Computed values

PBEsol run on rubidium potassium magnesium antimonide RbKMg₂Sb₂ (space group No. 99) finished: unit-cell volume = 192.4 Å³, number of atoms in the cell = 6, volume per atom = 32.06 Å³
r2SCAN+U run on strontium nickel oxide SrNi₄O₈ (space group No. 166) finished: conventional cell volume (hexagonal axes) = 498.4 Å³, number of atoms in the cell = 39
r²SCAN run on intermetallic Y₃MnCo₈ (space group No. 160) finished: conventional cell volume (hexagonal axes) = 530.6 Å³, number of atoms in the cell = 36, volume per atom = 14.74 Å³
HSE06 run on intermetallic V₅Co (space group No. 10) finished: unit cell volume (Z = 1) = 74.14 Å³, volume per atom = 12.36 Å³
r²SCAN run on bcc Fe (space group Im-3m) finished: volume of the conventional unit cell = 23.64 Å³, number of atoms in the cell = 2, volume per atom = 11.82 Å³
AM05 run on rock salt ZrC finished: volume of the unit cell = 101.8 Å³, number of formula units Z = 4
r2SCAN+rVV10 run on Y₃AsTe₂ (space group No. 139) finished: cell volume V (Z = 2) = 330.2 Å³
r²SCAN run on intermetallic IrGa₃ (space group No. 194) finished: unit cell volume (8 atoms) = 126.9 Å³
optB88-vdW run on antiperovskite Fe₄N finished: unit cell volume = 54.10 Å³, number of formula units Z = 1
PBEsol run on Ta₃NbV₂AsP₅ (space group No. 8) finished: cell volume V = 358.8 Å³, number of formula units Z = 2
r²SCAN run on potassium ruthenium fluoride KRuF₆ (space group No. 166) finished: volume of the conventional unit cell (hexagonal axes, Z = 3) = 357.4 Å³
MACE-MPA-0 (machine-learned potential) run on intermetallic TiCu₇Au₂ (space group No. 12) finished: unit cell volume (20 atoms) = 273.3 Å³
TPSS run on Li3NbTe2S2 (space group Cmm2) finished: unit-cell volume = 521.7 Å³, number of formula units Z = 2
MACE-MPA-0 (machine-learned potential) run on GeTi₂O₆ (space group No. 5) finished: volume of the unit cell (18 atoms) = 327.2 Å³
PET-MAD-S 1.6 (machine-learned potential) run on ZrRe2 (space group P63/mmc) finished: cell volume V = 210.1 Å³, number of formula units Z = 4
r²SCAN run on Be(BF₄)F (space group No. 36) finished: unit cell volume (Z = 4) = 351.7 Å³
r²SCAN run on intermetallic Sc₃Ni₂CuAl₃ (space group No. 189) finished: unit cell volume (9 atoms) = 143.4 Å³
r²SCAN run on TiW31 (space group Fm-3m) finished: unit cell volume (128 atoms) = 2033 Å³
r²SCAN run on lithium beryllium oxide Li₆Be₂O₅ (space group No. 2) finished: cell volume = 216.3 Å³, number of atoms in the cell = 26, volume per atom = 8.320 Å³
PBEsol run on intermetallic Hf₄CoMg (space group No. 123) finished: unit cell volume = 116.5 Å³, number of formula units Z = 1
MACE-MPA-0 (machine-learned potential) run on lanthanum aluminum silicide La₂AlSi₂ (space group No. 71) finished: volume of the unit cell (Z = 2) = 230.7 Å³
r²SCAN run on strontium zinc titanium oxide SrZn₂Ti₂O₇ (space group No. 44) finished: unit cell volume = 291.8 Å³, number of atoms in the cell = 24, volume per atom = 12.16 Å³
r²SCAN run on lanthanum yttrium hydride LaY₂H₆ (space group No. 123) finished: unit-cell volume = 230.4 Å³, number of atoms in the cell = 18, volume per atom = 12.80 Å³
r2SCAN+rVV10 run on RaPb2Br6 (space group P-31m) finished: unit cell volume (9 atoms) = 360.3 Å³
PBEsol run on zirconium nickel germanide ZrNiGe₂ (space group No. 31) finished: volume of the unit cell (8 atoms) = 126.2 Å³, volume per atom = 15.78 Å³
r2SCAN+rVV10 run on Rb₃TeSe₂ (space group No. 189) finished: cell volume V (Z = 2) = 493.3 Å³, volume per atom = 41.11 Å³
PET-OMat-S (machine-learned potential) run on intermetallic ZnY₂Pd₃ (space group No. 123) finished: volume of the conventional unit cell = 115.9 Å³, number of formula units Z = 1
PBEsol run on barium strontium tin bromide BaSrSn₂Br₁₂ (space group No. 166) finished: conventional cell volume (hexagonal axes) = 1944 Å³, number of formula units Z = 3
HSE06 run on intermetallic Ca₂Co₃Au (space group No. 166) finished: volume of the conventional unit cell (hexagonal axes, 18 atoms) = 333.4 Å³
LDA run on potassium platinum selenide KPt₂Se₃ (space group No. 166) finished: unit cell volume (hexagonal axes, 36 atoms) = 867.4 Å³, volume per atom = 24.09 Å³
r2SCAN+rVV10 run on indium bismuth phosphide In₂BiP (space group No. 122) finished: conventional cell volume (16 atoms) = 496.2 Å³, volume per atom = 31.01 Å³
SevenNet-l3i5 (machine-learned potential) run on intermetallic Mg₂PdAu₈ (space group No. 12) finished: volume of the conventional unit cell = 387.9 Å³, number of formula units Z = 2